Simulation summary

compound, space group, case, theory, remark, result
SiC, -, "Ge migration by the interstitial mechanism, 4H, charge +2", HSE06, this method missed its lab check, diffusion barrier in the (0 0 1) plane 2.14 eV
zinc-blende ZnS, -, "Na hopping between interstitial positions, 1+ charge state", RPA+ on HSE06's orbitals, this method missed its lab check, energy barrier for migration in three dimensions 1.03 eV
GaP, F-43m, "N migration by the interstitial mechanism, zinc-blende, charge 0, unpaired electrons: 1", r2SCAN, -, 3D migration energy barrier Em 1.42 eV
rock-salt magnesium oxide, -, "K hopping between interstitial positions, 1+ charge state", HSE06, "The lowest form's or the saddle's largest moves, in the smaller cell and then in HSE06, add up to over 0.8 Å, so HSE06's value is less sure", 3D migration energy barrier Em 1.23 eV